First-principles data

Q: What does r²SCAN+rVV10 give for Cs₅P₂I₂ in Cmce, no. 64?
A: The conventional cell volume (36 atoms) is 1579 Å³ and the volume per atom is 43.86 Å³.